First-principles data

Compound & Space group & Theory & Result & experiment \\
\hline
BSeF & Amm2 & AFQMC & cohesive energy (E_coh) 4.463 eV per atom & - \\
Na2PaNpN4 (sodium protactinium neptunium nitride) & P2/m & r2SCAN & cohesive energy (E_coh) 5.27 eV per atom; crystal density 7.76 g/cm^3; ΔHf (incl. SOC) -1.282 eV per atom & - \\
CoPd3Cu2 intermetallic & P4/mmm & r2SCAN & cohesive energy (E_coh) 4.19 eV per atom; crystal density 10.54 g/cm^3 & - \\
Rb3Y3USe8 (rubidium yttrium uranium selenide) & R-3m & r2SCAN+rVV10 & cohesive energy (E_coh) 4.81 eV per atom; crystal density 4.80 g/cm^3 & - \\
MgSrC2O6 & R-3 & AFQMC & cohesive energy (E_coh) 5.823 eV per atom & - \\
La2Au intermetallic & I4/mcm & r2SCAN & cohesive energy (E_coh) 4.34 eV per atom; crystal density 8.35 g/cm^3; ΔHf (incl. SOC) -0.598 eV per atom & - \\
Sr6PN & C2/m & r2SCAN+rVV10 & cohesive energy (E_coh) 3.08 eV per atom; crystal density 3.06 g/cm^3 & - \\
Ba5Sr7Ca & C2/m & r2SCAN & cohesive energy (E_coh) 1.90 eV per atom; crystal density 2.87 g/cm^3 & - \\
Na4LiNp3N8 (sodium lithium neptunium nitride) & R-3m & r2SCAN & cohesive energy (E_coh) 4.45 eV per atom; crystal density 6.91 g/cm^3; ΔHf (incl. SOC) -0.920 eV per atom & - \\
Ba6RhN (barium rhodium nitride) & C2/m & r2SCAN+rVV10 & cohesive energy (E_coh) 3.27 eV per atom; crystal density 4.47 g/cm^3 & - \\
GaSb (gallium antimonide) & - & AFQMC & cohesive energy (E_coh) 3.109 eV per atom & cohesive energy 134 kcal/mol (ZnS type, atomization enthalpy at 298 K, thermochemical cycle) \\
VNi3Pd12 intermetallic & P4/mmm & r2SCAN & cohesive energy (E_coh) 4.29 eV per atom; crystal density 11.03 g/cm^3 & - \\
UOS & P213 & r2SCAN & cohesive energy (E_coh) 6.55 eV per atom; crystal density 8.48 g/cm^3 & UOS (P4/nmm): density 9.6 g/cm³ (X-ray) \\
BaSr3Ca4 & Pmn21 & r2SCAN & cohesive energy (E_coh) 1.94 eV per atom; crystal density 2.29 g/cm^3 & - \\
hcp La & P63/mmc & r2SCAN & cohesive energy (E_coh) 3.92 eV per atom; crystal density 5.90 g/cm^3 & La (hcp, P63/mmc): density 6.17 g/cm³; La (hexagonal, P63/mmc): cohesive energy 4.47 eV per atom \\
HgP2 (mercury phosphide) & Pna21 & r2SCAN & cohesive energy (E_coh) 2.42 eV per atom; crystal density 6.30 g/cm^3; ΔHf (incl. SOC) -0.036 eV per atom & - \\